Calculated properties

Within r2SCAN, rhombohedral LaHf2Ni9 (space group R-3m) is found to have a cell volume V (hexagonal axes) of 488.9 Å³, a number of atoms in the cell of 36 and a volume per atom of 13.58 Å³.

Within LDA, tetragonal MnCo2Ni (space group I-4m2) is found to have a cell volume V of 79.39 Å³ and a number of atoms in the cell of 8.

monoclinic LuInSi2O7 (space group C2) was studied in r2SCAN, where its cell volume V equals 269.6 Å³ and its number of atoms in the cell equals 22.

hexagonal CrPt5 (space group P-62m) was studied in SevenNet-l3i5 (machine-learned potential) (remark: not the ground state), where its cell volume V equals 91.61 Å³ and its number of atoms in the cell equals 6.